We ran DFT-HSE06 on Mn2Cr(BO3)3 (C2/c, monoclinic) and found that its unit cell volume (Z = 4) is 532.2 Å³ and its volume per atom is 8.870 Å³.
When VFe (Fd-3m, cubic) is calculated with DFT-r2SCAN, the unit cell volume is 196.3 Å³ and the number of formula units Z is 8.